Computed values

DFT (r2SCAN) predicts that SnGa₂MgAs₄ (No. 121) has a powder SHG coefficient of 101 pm/V, a maximum SHG coefficient d for parallel pump and harmonic polarizations of 139 pm/V and a Miller δ of 0.101 pm/V.
DFT (r2SCAN) gives Cd5(BO3)3F (Cm) a powder SHG coefficient of 1.99 pm/V, a maximum SHG coefficient d for parallel pump and harmonic polarizations of 3.15 pm/V and a Miller δ of 0.140 pm/V.
DFT (r2SCAN) predicts that KCa₄B₃O₉ (No. 40) has a powder SHG coefficient of 0.41 pm/V, a maximum SHG coefficient d for parallel pump and harmonic polarizations of 0.66 pm/V and a Miller δ of 0.052 pm/V.
DFT (r2SCAN) gives lithium niobate-type magnesium metatitanate a powder SHG coefficient of 11.5 pm/V, a maximum SHG coefficient d for parallel pump and harmonic polarizations of 22.2 pm/V and a Miller δ of 0.229 pm/V.